{"formula": "La4SbP3", "sg": "Pm-3m", "xc": "PBEsol", "conventional cell volume [Å³]": 227.9, "number of formula units Z": 1}
{"formula": "yttrium thallium sulfide Y4TlS2", "sg": "Cmcm, no. 63", "xc": "r2SCAN+rVV10", "unit cell volume (28 atoms) [Å³]": 695.5}
{"formula": "SrNi2As2", "sg": "I4/mmm", "xc": "MACE-MPA-0 (machine-learned potential)", "unit cell volume [Å³]": 179.5, "number of atoms in the cell": 10}
{"formula": "lutetium yttrium tantalum oxide LuYTa2O8", "sg": "C2, no. 5", "xc": "r2SCAN", "unit-cell volume (Z = 2) [Å³]": 289.0, "volume per atom [Å³]": 12.04}
{"formula": "calcium cobalt germanide Ca2Co5Ge4", "sg": "C2/m, no. 12", "xc": "PET-OMat-S (machine-learned potential)", "volume of the unit cell (Z = 2) [Å³]": 362.2}
{"formula": "ZrCdO2Br2", "sg": "P4mm, no. 99", "xc": "LDA", "unit cell volume (6 atoms) [Å³]": 107.8, "volume per atom [Å³]": 17.96}
{"formula": "RhPd14Sn intermetallic", "sg": "Amm2, no. 38", "xc": "r2SCAN", "volume of the unit cell (Z = 2) [Å³]": 485.4, "volume per atom [Å³]": 15.17}
{"formula": "V3NbN4", "sg": "I4/mmm", "xc": "r2SCAN", "unit-cell volume (Z = 2) [Å³]": 147.6}
{"formula": "CoPtRu2Al4 intermetallic", "sg": "P4mm, no. 99", "xc": "SevenNet-0 (machine-learned potential)", "volume of the conventional unit cell [Å³]": 106.3, "number of formula units Z": 1}
{"formula": "Ta3Cu intermetallic", "sg": "Pm-3m, no. 221", "xc": "EAM (force field)", "volume of the unit cell (4 atoms) [Å³]": 61.98, "volume per atom [Å³]": 15.50}
{"formula": "ZnP4O11", "sg": "P2_1/c, no. 14", "xc": "r2SCAN", "volume of the conventional unit cell [Å³]": 829.4, "number of formula units Z": 4, "volume per atom [Å³]": 12.96}
{"formula": "Li2PdSb", "sg": "F-43m", "xc": "r2SCAN", "volume of the unit cell (Z = 4) [Å³]": 254.4}
{"formula": "HfMoO4", "sg": "Cmmm", "xc": "r2SCAN0", "cell volume V [Å³]": 142.8, "number of formula units Z": 2, "volume per atom [Å³]": 11.90}
{"formula": "MoN2F4", "sg": "P-1", "xc": "r2SCAN+rVV10", "volume of the conventional unit cell (7 atoms) [Å³]": 109.7}
{"formula": "Zr8Mo4O49P8", "sg": "P1, no. 1", "xc": "r2SCAN+U", "cell volume V (Z = 1) [Å³]": 1076, "volume per atom [Å³]": 15.60}
{"formula": "Sc2CoCuSn2", "sg": "P-4m2", "xc": "r2SCAN", "unit cell volume [Å³]": 119.8, "number of atoms in the cell": 6}